Calculated properties

With r2SCAN+U, we obtain for triclinic Ca3 Co1 O6 Rh1 (P-1) an averaged Ca self-IFC of 116 N/m, an averaged Co self-IFC of 123 N/m, an averaged Rh self-IFC of 609 N/m and an averaged O self-IFC of 169 N/m.
With r2SCAN+U+rVV10, we obtain for CuMoTeO6 (P21212) a net magnetization of 0.10 T.